Calculated properties

hexagonal Ba3MgO9Sb2 (P63/mmc, #194) by r²SCAN -> E_form -2.53 eV per atom
tetragonal Cl4CsKRb2 (I4/mmm, #139) by r2SCAN+rVV10 -> calculated smallest valence-to-conduction band separation at the same k-point 5.66 eV